Computed values

At the DFT (r2SCAN) level, CoSi<sub>2</sub>/Si(001) contact with the sevenfold interface structure and As dopant atoms on interfacial Si sites (1.69×10¹⁴ per cm²) (remark: the contact is strongly strained; the reference site may not be converged; an idealized interface; this method failed its lab check) shows an E(impurity at interface) − E(impurity in bulk Si) of -0.53 eV, an interfacial segregation energy relative to bulk CoSi<sub>2</sub> of -0.76 eV and a relative solute energy in bulk CoSi<sub>2</sub> (solute in bulk Si taken as zero) of 0.23 eV.